First-principles data

- trigonal CdMg2Cs3Cl9 (P-3m1, trigonal): r²SCAN+rVV10 calculated VBM–CBM gap 3.90 eV
- tetragonal Hg5S2Se3 (I-4m2, tetragonal): PBEsol mean atomic volume 27.4 Å³ per atom
- hexagonal GaZnSm (P63/mmc, hexagonal): r²SCAN density 7.49 g/cm³, ΔE vs. competing phases 23 meV per atom, density of states at the Fermi level 0.39 per eV per atom
- tetragonal AlBSb2 (P-4m2, tetragonal): rMS-RPBEl mean atomic volume 23.9 Å³ per atom
- orthorhombic PdScY(001) surface (Pnma, orthorhombic), 8.3 Å film: MS1 E_vac − EF 2.78 eV
- orthorhombic silver sulfate (011) with a tetragonal tin (100) overlayer: r²SCAN+rVV10 shortest nearest-neighbor distance across the interface 2.28 Å, interface dipole -1.05 eV
- trigonal Sn5BaCs12I12 (P3m1, trigonal), wavelength: 555, thickness: 200: r²SCAN lowest plasma energy ħω_p over all polarisations 0.00 eV, ratio of the two largest principal plasma energies (smaller/larger) 1, reflectance (555 nm) 18 %, plasmonic figure of merit −ε′/ε″ at 555 nm 0.00, lightness L* 49, a* (+ red, − green) 0.00
- LaHfTiIr2 (I-4m2): r²SCAN occupation n_5d per La atom 2.2, normalized first moment of the occupied La 5d projected density of states about EF -2.33 eV, occupation n_4f per La atom 0.2, normalized first moment of the occupied La 4f projected density of states about EF -2.04 eV, occupation n_5d per Hf atom 3.0, normalized first moment of the occupied Hf 5d projected density of states about EF -2.61 eV
- monoclinic TiSmO3Cl (C2/m, monoclinic), conduction electrons: HSE06 (remark: The electrons are so heavy that they may hop rather than move in bands, which the calculation assumes) thermoelectric power (TEP) at room temperature with doping of 1e+18 per cubic centimetre -731 μV/K, thermoelectric power (TEP) at room temperature with doping of 1e+19 per cubic centimetre -533 μV/K, thermoelectric power (TEP) at room temperature with doping of 1e+20 per cubic centimetre -335 μV/K, thermoelectric power (TEP) at room temperature with doping of 1e+21 per cubic centimetre -140 μV/K
- ZnTe (F-43m), Cl on Te's site next to interstitial H: HSE06 (remark: shallow levels aren't counted) highest stable charge state 2 e, min. stable charge state 0 e
- Mg2In3AlO8 (C2/m): r²SCAN, of the electrons alone, at long wavelengths Δn 0.049, refractive index 1.945
- anatase (titanium(IV) oxide), Mg_Ti-Mg_Ti complex: HSE06 net magnetic moment of the defect with charge -4 0 Bohr magnetons
- rhombohedral bismuth scandium oxide (BiScO3) (R3c, rhombohedral), F_O, in the growth that favours it most: r²SCAN with HSE06 band edges defect formation energy at mid-gap 0.09 eV
- tetragonal GaInMg4 (P4/mmm, tetragonal): r²SCAN mean atomic volume 24.2 Å³ per atom
- NiPt2Sn8 (P-1): r²SCAN nickel electric field gradient (Vzz) 2.14 ×10²¹ V/m², electric field gradient asymmetry η at the nickel nucleus 0.52, magnitude of e²qQ/h at the Ni site 8.38 MHz, highest zero-field quadrupole resonance frequency of the Ni nuclei 4.37 MHz
- monoclinic Mg7Sr6H26 (C2/m, monoclinic), conduction electrons: HSE06+SOC (PF/τ)_max (300 K) 9.0 ×10¹⁰ W/(m K² s), (PF/τ)_max (600 K) 16 ×10¹⁰ W/(m K² s), (PF/τ)_max (900 K) 21 ×10¹⁰ W/(m K² s)
- tetragonal Ga2PtIrFe2Ti2 (P-4m2, tetragonal): r²SCAN elastic constant C11 306 GPa, elastic constant C12 85.0 GPa, elastic constant C13 150 GPa, elastic constant C33 237 GPa, elastic constant C44 116 GPa, elastic constant C66 63.0 GPa
- hexagonal Zn3Ag2La (P6/mmm, hexagonal): r²SCAN interband part of Im ε(ω) at a photon energy of 3 eV 6.0, interband part of Im ε(ω) at a photon energy of 5 eV 7.3
- Y2CuGe2 (C2/m): r²SCAN enthalpy of formation -0.80 eV per atom
- orthorhombic ZrCuYS4(011) surface (Imma, orthorhombic): r²SCAN surface formation energy 0.64 J m⁻²
- tetragonal CuZr4Se4S4 (I-4m2, tetragonal), P_S, 1 in 8: r²SCAN near-Fermi-level density of states (DOS, window half-width ≈ 0.4 eV) 0.230 states/eV per atom
- tetragonal Au2IrY3 (P4/mmm, tetragonal): r²SCAN partial DOS of Y 4d states at EF per eV and Y atom 0.55, partial DOS of Ir 5d states at EF per eV and Ir atom 0.65, partial DOS of Au 5d states at EF per eV and Au atom 0.082
- Fe4Ni15Cu (P4/mmm): r²SCAN DOS at EF 0.62 per eV per atom
- monoclinic Os2Si (C2/m, monoclinic): r²SCAN enthalpy of formation -0.19 eV per atom